| formula | system | functional | conductivity effective mass of holes from the HSE06 band structure [m_e] |
|---|---|---|---|
| cubic aluminum antimonide | carriers: holes | a thermal average over PBEsol's bands (fitted to HSE06's, with spin-orbit coupling) | 0.394 |